Computed values

Task: estimate the PBEsol result for InAl2P2N (space group I-4m2, no. 119).
Answer: hole mass (harmonic mean over directions) 0.186 m_e, shear modulus (Hill average) 44.06 GPa, Young's modulus (Hill average) 114.9 GPa, elastic constant C11 177.6 GPa and elastic constant C12 68.75 GPa

Task: estimate the mBJ result for YLuP2O8 (space group I-4m2, no. 119) (remark: doubtful).
Answer: hole mass (harmonic mean over directions) 4.243 m_e

Task: estimate the PBEsol result for zinc indium aluminum oxide (Zn3InAlO6) (space group R3m, no. 160) (-3% biaxial strain in the (0001) plane).
Answer: hole mass (harmonic mean over directions) 1.165 m_e, energy relative to the unstrained cell 19.16 meV/atom and mean in-plane stress, positive in tension -9.061 GPa

Task: estimate the GFN1-xTB (tight binding) result for ordered Ge0.5Si0.5C (space group P-4m2, no. 115) (-1% uniaxial strain along [001]).
Answer: hole mass (harmonic mean over directions) 0.648 m_e, energy relative to the unstrained cell 0.823 meV/atom and uniaxial stress, positive in tension -2.232 GPa

Task: estimate the r2SCAN result for cubic CdS (space group F-43m, no. 216) (at 8 GPa).
Answer: hole mass (harmonic mean over directions) 0.348 m_e
In experiments on CdS (P63mc) at ambient pressure, the hole mass is 0.8 m_e (300 K).

Q: What does PBE+D3(BJ) give for gallium phosphide (GaP) (+2.4% biaxial strain in the (001) plane, other dimensions held)?
A: The hole mass (harmonic mean over directions) is 0.178 m_e, the energy relative to the unstrained cell is 13.13 meV/atom and the mean in-plane stress, positive in tension is 4.014 GPa.
As measured, unstrained GaP (F-43m) has a hole mass of 0.6 m_e (weighted average).

Q: What does GLLB-SC give for indium aluminum nitride (In2AlN3) (space group P-3m1, no. 164) (+2.4% uniaxial strain along [0001])?
A: The hole mass (harmonic mean over directions) is 0.737 m_e.

Task: estimate the PBE result for Cd4S2SeTe (space group Cm, no. 8).
Answer: hole mass (harmonic mean over directions) 0.266 m_e

Task: estimate the PBEsol result for ordered In0.5Ga0.5N (space group P3m1, no. 156).
Answer: hole mass (harmonic mean over directions) 0.144 m_e, shear modulus (Hill average) 71.30 GPa, Young's modulus (Hill average) 185.5 GPa, elastic constant C11 250.6 GPa and elastic constant C12 107.7 GPa

Task: estimate the PBE result for MgCdZn2O4 (space group R3m) (+1.5% biaxial strain in the (0001) plane).
Answer: hole mass (harmonic mean over directions) 0.569 m_e, energy relative to the unstrained cell 3.330 meV/atom and mean in-plane stress, positive in tension 2.776 GPa

Q: What does PBE give for TlPbI3 (space group Cmcm) (+3% shear strain between [001] and [100])?
A: The hole mass (harmonic mean over directions) is 0.814 m_e, the energy relative to the unstrained cell is 0.595 meV/atom and the shear stress is 0.145 GPa.

Q: What does rev-vdW-DF2 give for ordered Ga0.5Al0.5N (space group R3m, no. 160) (-0.8% biaxial strain in the (0001) plane)?
A: The hole mass (harmonic mean over directions) is 0.502 m_e, the energy relative to the unstrained cell is 2.149 meV/atom and the mean in-plane stress, positive in tension is -3.763 GPa.

Task: estimate the r2SCAN result for perovskite CsCdF3 (-1% biaxial strain in the (001) plane) (remark: doubtful).
Answer: hole mass (harmonic mean over directions) 1.044 m_e

Task: estimate the LDA result for GaAl2BN4 (space group I-42m, no. 121) (+1.6% biaxial strain in the (100) plane).
Answer: hole mass (harmonic mean over directions) 0.603 m_e

Q: What does GLLB-SC give for ordered Hg0.5Zn0.5S (space group P3m1, no. 156)?
A: The hole mass (harmonic mean over directions) is 0.337 m_e.

Q: What does vdW-DF-cx give for 3C-SiC (space group F-43m, no. 216)?
A: The hole mass (harmonic mean over directions) is 0.495 m_e.
Experiment gives it a hole mass of 0.45 m_e (3C).

Task: estimate the PBEsol+D3 result for Ga3SeS2 (space group C2/m, no. 12).
Answer: hole mass (harmonic mean over directions) 0.307 m_e

Q: What does LDA give for zinc-blende ZnS (space group F-43m) (+3% uniaxial strain along [001])?
A: The hole mass (harmonic mean over directions) is 0.354 m_e, the energy relative to the unstrained cell is 3.191 meV/atom and the uniaxial stress, positive in tension is 2.030 GPa.
When unstrained ZnS (zincblende, F-43m) is measured, the hole mass is 0.59 m_e (300 K).

Task: estimate the LDA result for HfZr2TiO8 (space group Pm) (-0.5% uniaxial strain along [001]).
Answer: hole mass (harmonic mean over directions) 2.362 m_e, energy relative to the unstrained cell 0.061 meV/atom and uniaxial stress, positive in tension -0.193 GPa

Q: What does PBE give for fluorite-type SrCl2?
A: The hole mass (harmonic mean over directions) is 1.117 m_e.

Task: estimate the PBEsol result for fluorite CaF2 (-1% biaxial strain in the (001) plane).
Answer: hole mass (harmonic mean over directions) 1.860 m_e, energy relative to the unstrained cell 2.036 meV/atom and mean in-plane stress, positive in tension -1.913 GPa

Q: What does WC give for wurtzite BN (at 10 GPa)?
A: The hole mass (harmonic mean over directions) is 0.696 m_e.

Task: estimate the PBEsol result for yttrium scandium indium nitride (YSc4InN6) (space group C2/m, no. 12) (+2.4% biaxial strain in the (001) plane).
Answer: hole mass (harmonic mean over directions) 0.462 m_e, energy relative to the unstrained cell 17.63 meV/atom and mean in-plane stress, positive in tension 9.664 GPa

Q: What does mBJ give for Pt4S5Se3 (space group Cm)?
A: The hole mass (harmonic mean over directions) is 0.874 m_e.